Simulation summary

r²SCAN+rVV10 predicts that BaYTe2F in P4/mmm has a rms displacement along one axis at 298 K (Ba) of 0.143 Å, a rms displacement along one axis at 298 K (Y) of 0.088 Å, a rms displacement along one axis at 298 K (Te) of 0.121 Å and a rms displacement along one axis at 298 K (F) of 0.143 Å.